Computed values

## La4SiSbS2 (P2/m)
r2SCAN+rVV10 results
wavelength at the reflectance minimum: 630 nm
reflectance at the dip minimum: 29 %

## rhombohedral V2PdN (No. 160)
r2SCAN meta-GGA results
Re(ε) at 633 nm: -5.5
imaginary relative permittivity (2nk) at 633 nm: 30

## monoclinic AgAuZn2 (No. 8)
r2SCAN meta-GGA results
average QTAIM charge of Ag: -0.15 e
average QTAIM charge of Au: -0.64 e
average QTAIM charge of Zn: 0.40 e

## triclinic Ca2AgHgF8 (No. 2)
r2SCAN meta-GGA results
formation energy relative to the convex hull: 23 meV/atom
cohesive energy (E_coh): 4.05 eV/atom
mass density: 5.40 g/cc
formation energy with SOC: -2.835 eV/atom

## orthorhombic dipotassium diselenide (KSe) (No. 71)
DD-PBE0 results
calculated minimum vertical band gap: 3.370 eV

## hexagonal ScHf5 (No. 189)
r2SCAN meta-GGA results
density of states at the Fermi level: 0.60 per eV per atom

## tetragonal Ca5Pt2Ga (No. 140)
r2SCAN meta-GGA results
absorption cross section per unit volume of a small sphere in water from 400 to 700 nm: 30 μm²/μm³
absorption cross section per unit volume of a small sphere in water from 700 to 1350 nm: 5.9 μm²/μm³

## La10OSe14 (I41/acd)
DFT (PBE) results
enthalpy of formation: -2.15 eV/atom

## cubic La3Co4Al4 (No. 217)
r2SCAN meta-GGA results
density of states at the Fermi level: 0.70 per eV per atom

## orthorhombic Rb2LiCrS4 (No. 70)
r2SCAN+rVV10 results
spontaneous magnetization: 0.055 T
spin polarization of the density of states at the Fermi level: 100 %

## nitronium nitrate (N2O5) (P63/mmc)
r2SCAN+rVV10 results
DOS effective mass m_d* of the conduction band: 11 m₀
conduction-band effective DOS at 300 K: 9.3e+20 cm⁻³
energy separation between the two lowest conduction bands: 0.01 eV
valence-band hole effective mass: 3.9 m₀
valence-band density-of-states effective mass: 5.1 m₀
valence-band effective DOS at 300 K: 2.9e+20 cm⁻³

## CoPt3Si8 (Cmmm)
PET-OMat-S (machine-learned potential) results
enthalpy of formation: -0.44 eV/atom

## tetragonal CrNb2O6 (No. 136)
HSE06 hybrid DFT results
calculated min. direct gap: 1.03 eV

## tetragonal Zr2NiRu (No. 123)
r2SCAN meta-GGA results
volume scaling exponent of the magnetic moment: 3.39
inverse volume compressibility: 161 GPa

## hexagonal Ca6GaN5 (No. 193), N monovacancy, site 4d at 1/3 2/3 0
r2SCAN with HSE06 band edges results
remark: further charges may be stable
number of unpaired electrons (q = +2): 1
number of unpaired electrons (q = +1): 0.00

## CeNi2Al3 (P6/mmm)
r2SCAN+D3 results
remark: in its own antiferromagnetic order
total magnetic moment per atom: 0.00 μ_B/atom